Computed values

crystal; symmetry; functional; result
C₁₁H₁₂N₄O₈Zn₂; P1̄; r²SCAN+rVV10; "pressure coefficient of the band gap dE_g/dP 4.3 meV/GPa; computed hydrostatic deformation potential of the gap (dE_g/dlnV) -0.07 eV; computed volume deformation potential of the minimum direct band gap -0.43 eV; bulk modulus B 17.3 GPa"
Sc2TiTe4; C2/m; r²SCAN+rVV10; "pressure coefficient of the band gap dE_g/dP -65.5 meV/GPa; computed hydrostatic deformation potential of the gap (dE_g/dlnV) 3.20 eV; computed volume deformation potential of the minimum direct band gap 1.90 eV; relative change in magnetic moment per unit volumetric strain, (dM/M)/(dV/V) 0.81; bulk modulus B 48.8 GPa"
T′-phase CuEu₂O₄; -; r2SCAN meta-GGA; "pressure coefficient of the band gap dE_g/dP -11.9 meV/GPa; computed hydrostatic deformation potential of the gap (dE_g/dlnV) 1.73 eV; computed volume deformation potential of the minimum direct band gap 1.98 eV; relative change in magnetic moment per unit volumetric strain, (dM/M)/(dV/V) 0.08; bulk modulus B 145 GPa"
TiGa₂MgO₆; R3; r2SCAN meta-GGA; "pressure coefficient of the band gap dE_g/dP 11.7 meV/GPa; computed hydrostatic deformation potential of the gap (dE_g/dlnV) -2.40 eV; computed volume deformation potential of the minimum direct band gap -2.61 eV; bulk modulus B 204 GPa"
K2PdBi2; Cmcm; r²SCAN+rVV10; "pressure coefficient of the band gap dE_g/dP -18.9 meV/GPa; computed hydrostatic deformation potential of the gap (dE_g/dlnV) 0.38 eV; computed volume deformation potential of the minimum direct band gap 0.91 eV; bulk modulus B 19.9 GPa"
Ba₆As₂PN; P2₁/c; r²SCAN+rVV10; "pressure coefficient of the band gap dE_g/dP 12.1 meV/GPa; computed hydrostatic deformation potential of the gap (dE_g/dlnV) -0.42 eV; computed volume deformation potential of the minimum direct band gap -0.42 eV; bulk modulus B 34.9 GPa"
Na₂NHSO₃; Pccn; r2SCAN meta-GGA; "pressure coefficient of the band gap dE_g/dP 126 meV/GPa; computed hydrostatic deformation potential of the gap (dE_g/dlnV) -3.42 eV; computed volume deformation potential of the minimum direct band gap -3.42 eV; bulk modulus B 27.1 GPa"
Zn5Te4Se; P3m1; r²SCAN+rVV10; "pressure coefficient of the band gap dE_g/dP 25.1 meV/GPa; computed hydrostatic deformation potential of the gap (dE_g/dlnV) -1.36 eV; computed volume deformation potential of the minimum direct band gap -1.36 eV; bulk modulus B 54.2 GPa"
Ag₃PTe₄; Pmn2₁; r²SCAN+rVV10; "pressure coefficient of the band gap dE_g/dP 40.5 meV/GPa; computed hydrostatic deformation potential of the gap (dE_g/dlnV) -1.66 eV; computed volume deformation potential of the minimum direct band gap -1.66 eV; bulk modulus B 41.0 GPa"
AgYTeSe; P2₁; r²SCAN+rVV10; "pressure coefficient of the band gap dE_g/dP -24.9 meV/GPa; computed hydrostatic deformation potential of the gap (dE_g/dlnV) 1.35 eV; computed volume deformation potential of the minimum direct band gap 1.34 eV; bulk modulus B 54.2 GPa"
Rb2CoS2; Ibam; r²SCAN+rVV10; "pressure coefficient of the band gap dE_g/dP -25.8 meV/GPa; computed hydrostatic deformation potential of the gap (dE_g/dlnV) 0.75 eV; computed volume deformation potential of the minimum direct band gap 0.65 eV; relative change in magnetic moment per unit volumetric strain, (dM/M)/(dV/V) 0.20; bulk modulus B 28.9 GPa"
K₄P₂S₆; P2₁/c; r²SCAN+rVV10; "pressure coefficient of the band gap dE_g/dP 64.0 meV/GPa; computed hydrostatic deformation potential of the gap (dE_g/dlnV) -1.11 eV; computed volume deformation potential of the minimum direct band gap -1.14 eV; bulk modulus B 17.3 GPa"
CuMgMn3O8; Cm; r²SCAN+U; "pressure coefficient of the band gap dE_g/dP 3.2 meV/GPa; computed hydrostatic deformation potential of the gap (dE_g/dlnV) -0.42 eV; computed volume deformation potential of the minimum direct band gap -0.77 eV; relative change in magnetic moment per unit volumetric strain, (dM/M)/(dV/V) 0.51; bulk modulus B 133 GPa"
Mo₂P₄O₁₅; P2₁; r²SCAN+U; "pressure coefficient of the band gap dE_g/dP -16.4 meV/GPa; computed hydrostatic deformation potential of the gap (dE_g/dlnV) 0.63 eV; computed volume deformation potential of the minimum direct band gap 0.66 eV; relative change in magnetic moment per unit volumetric strain, (dM/M)/(dV/V) 0.05; bulk modulus B 38.4 GPa"
SrCaHf2O6; Imm2; r2SCAN meta-GGA; "pressure coefficient of the band gap dE_g/dP 6.8 meV/GPa; computed hydrostatic deformation potential of the gap (dE_g/dlnV) -1.16 eV; computed volume deformation potential of the minimum direct band gap -1.16 eV; bulk modulus B 170 GPa"
anti-Ruddlesden-Popper Sr₄P₂O; I4/mmm; r²SCAN+rVV10; "pressure coefficient of the band gap dE_g/dP -24.6 meV/GPa; computed hydrostatic deformation potential of the gap (dE_g/dlnV) 1.38 eV; computed volume deformation potential of the minimum direct band gap 1.40 eV; bulk modulus B 56.2 GPa"
ScNiBaS₃; P1̄; r2SCAN meta-GGA; "pressure coefficient of the band gap dE_g/dP -20.2 meV/GPa; computed hydrostatic deformation potential of the gap (dE_g/dlnV) 1.24 eV; computed volume deformation potential of the minimum direct band gap 1.70 eV; relative change in magnetic moment per unit volumetric strain, (dM/M)/(dV/V) 0.49; bulk modulus B 61.4 GPa"
SnScAgTe₃; P2₁/m; r²SCAN+rVV10; "pressure coefficient of the band gap dE_g/dP -63.5 meV/GPa; computed hydrostatic deformation potential of the gap (dE_g/dlnV) 2.91 eV; computed volume deformation potential of the minimum direct band gap 2.38 eV; bulk modulus B 45.8 GPa"
CsMoO₆I; Pna2₁; r2SCAN meta-GGA; "pressure coefficient of the band gap dE_g/dP -82.1 meV/GPa; computed hydrostatic deformation potential of the gap (dE_g/dlnV) 2.78 eV; computed volume deformation potential of the minimum direct band gap 2.78 eV; bulk modulus B 33.8 GPa"
NaSH; P21/m; r2SCAN meta-GGA; "pressure coefficient of the band gap dE_g/dP 146 meV/GPa; computed hydrostatic deformation potential of the gap (dE_g/dlnV) -3.34 eV; computed volume deformation potential of the minimum direct band gap -3.34 eV; bulk modulus B 22.9 GPa"
TaRhSr₂O₆; I4/m; r2SCAN meta-GGA; "pressure coefficient of the band gap dE_g/dP 15.3 meV/GPa; computed hydrostatic deformation potential of the gap (dE_g/dlnV) -2.82 eV; computed volume deformation potential of the minimum direct band gap -2.87 eV; bulk modulus B 185 GPa"
MgCr₃S₆O₂₄; R3; r²SCAN+U; "pressure coefficient of the band gap dE_g/dP 33.5 meV/GPa; computed hydrostatic deformation potential of the gap (dE_g/dlnV) -1.94 eV; computed volume deformation potential of the minimum direct band gap -2.16 eV; relative change in magnetic moment per unit volumetric strain, (dM/M)/(dV/V) 0.25; bulk modulus B 58.1 GPa"
In₂AuCuS₄; Fmm2; r2SCAN meta-GGA; "pressure coefficient of the band gap dE_g/dP 52.2 meV/GPa; computed hydrostatic deformation potential of the gap (dE_g/dlnV) -2.73 eV; computed volume deformation potential of the minimum direct band gap -2.73 eV; bulk modulus B 52.3 GPa"
Y2Zr2O5S2; I4/mmm; r2SCAN meta-GGA; "pressure coefficient of the band gap dE_g/dP 2.2 meV/GPa; computed hydrostatic deformation potential of the gap (dE_g/dlnV) -0.31 eV; computed volume deformation potential of the minimum direct band gap -0.31 eV; bulk modulus B 138 GPa"